Computed values

Q: What does r²SCAN+rVV10 give for P6222 NbSi2(10-10) on Pnma Na2S5(110) (remark: this method failed a lab check: work of separation)?
A: The interface separation energy is 1.97 J/m².

Task: estimate the r²SCAN+rVV10 result for Pmmn Cu3Sn(100) on Fddd RuAl2(001) (remark: this method failed a lab check: work of separation).
Answer: interface separation energy 2.91 J/m²

Q: What does r²SCAN+rVV10 give for Ag(111) [Fm-3m] deposited on HfO2(110) [Fm-3m], lattice match 2 (remark: this method failed a lab check: work of separation)?
A: The interface separation energy is 0.989 J/m².

Q: What does r²SCAN+rVV10 give for R-3 MgPSe3(0001) on F-43m ScPdSb(110)?
A: The interface separation energy is 0.64 J/m², the minimum interfacial distance is 2.56 Å and the interface dipole Δ is 0.67 eV.

Q: What does r²SCAN+rVV10 give for V3Sb(110) [Pm-3n] deposited on TiTe2(0001) [P-3m1]?
A: The interface separation energy is 2.37 J/m², the minimum interfacial distance is 2.56 Å and the contact potential difference is -1.16 eV.

Q: What does r²SCAN+rVV10 give for P4/mmm NbRu(110) on Pnma IrSi(101)?
A: The interface separation energy is 4.75 J/m², the minimum interfacial distance is 2.42 Å and the contact potential difference is -1.02 eV.

Q: What does r²SCAN+rVV10 give for P4/nmm LaOCl(001) on I-4 ZnAl2Te4(100)?
A: The interface separation energy is 0.19 J/m², the minimum interfacial distance is 3.66 Å and the interface dipole Δ is 0.53 eV.

Q: What does r²SCAN+rVV10 give for Ge(110) [Fd-3m] deposited on La2TiO5(001) [Pnma]?
A: The interface separation energy is 1.39 J/m², the minimum interfacial distance is 1.91 Å and the interface dipole Δ is 1.97 eV.

Task: estimate the r²SCAN+rVV10 result for GeS(100) [Pnma] deposited on InAs(110) [F-43m].
Answer: interface separation energy 0.33 J/m², minimum interfacial distance 3.12 Å and interface dipole Δ 0.04 eV

Q: What does r²SCAN+rVV10 give for Sr2PdO3(001) [Immm] deposited on RbN3(112) [I4/mcm]?
A: The interface separation energy is 0.50 J/m², the minimum interfacial distance is 2.73 Å and the interface dipole Δ is 0.08 eV.

Task: estimate the r²SCAN+rVV10 result for GaP(110) [F-43m] deposited on BAs(110) [F-43m].
Answer: interface separation energy 1.37 J/m², minimum interfacial distance 1.97 Å and interface dipole Δ -0.402 eV

Q: What does r²SCAN+rVV10 give for the TiAl(101)–Ta-terminated Ta2B(001) (CuAl2 type) interface?
A: The work of interfacial separation per unit area is 4.24 J/m², the W_adh (upper limit 2 × metal surface energy) is 4.09 J/m², the Young–Dupré contact angle is 0 ° and the interfacial distance is 2.30 Å.